Simulation summary

| crystal | space group | method | result |
|---|---|---|---|
| hexagonal Al₃AuNiPdZr₃ | P-6, no. 174 | r2SCAN | interband ε2 (3 eV) 13; interband ε2 (5 eV) 9.1 |
| triclinic C₁₃H₁₂N₂O₄S₂ | P-1, no. 2 | r2SCAN+rVV10 | nearest neighbours (C–H) 1.08 Å; nearest neighbours (C–O) 1.21 Å; nearest neighbours (C–N) 1.28 Å; nearest neighbours (O–N) 1.36 Å; nearest neighbours (C–C) 1.39 Å; nearest neighbours (C–S) 1.73 Å |